Calculated properties

## BaBeB$_{2}$O$_{5}$ (space group #5)
r2SCAN+rVV10 results
total magnetic moment per atom: 0.0 Bohr magnetons per atom